Computed values

crystal & symmetry & theory & states at the Fermi level [per eV per atom] \\
\hline
orthorhombic YAu & Cmcm & r2SCAN & 0.71 \\
tetragonal La2Pt4ZnSb3 & P-4m2 & r2SCAN & 0.43 \\
tetragonal La2RuRhP2O2 & P-4m2 & r2SCAN & 0.15 \\
tetragonal SrLa2Sn9 & P4/mmm & r2SCAN & 0.55 \\
Ti3W & Cmcm & r2SCAN & 1.41 \\
orthorhombic RhGa2Sn & Cmcm & r2SCAN & 0.29 \\
tetragonal NiPd2Zn & I4/mmm & r2SCAN & 0.94 \\
monoclinic SrPdAu & C2/m & r2SCAN & 0.35 \\
ZrTi3Nb3 & P21/m & r2SCAN & 1.28 \\
hexagonal Zr5Sb3 & P63/mcm & r2SCAN & 0.69 \\
tetragonal CsAlSi & P4/nmm & r²SCAN+rVV10 & 0.17 \\
Ir2Cu3Zn3 & Pmmm & r2SCAN & 0.25 \\